crystal, space group, method, result
C₁₈H₁₆N₂S₃, "C2/c, no. 15", r2SCAN+rVV10, "c-axis hole mass mh,c 6.5 mₑ"
LiSrMoF₆, "P312, no. 149", r2SCAN+U, "m* of holes parallel to the (001) plane 37 mₑ; c-axis hole mass mh,c 40 mₑ"